DFT-r2SCAN run on cubic Sc₆BBi₂ (Fm-3m, cubic) finished: mean-field critical temperature = 606 K, Weiss temperature θ_W = 606 K, bandwidth of spin-wave excitations = 620 meV
r2SCAN+U run on monoclinic CsCaTiF₆ (C2/m, monoclinic) finished: mean-field critical temperature = 20 K, Weiss temperature θ_W = 20 K, bandwidth of spin-wave excitations = 21 meV, stiffness constant D in the magnon dispersion E = Dq² = 1.8 meV Å², magnetic exchange stiffness (A_ex) = 0.00 pJ/m
DFT-r2SCAN run on tetragonal Mg₄VRh₅ (P4/mmm, tetragonal) finished: mean-field critical temperature = 87 K, Weiss temperature θ_W = 87 K, bandwidth of spin-wave excitations = 112 meV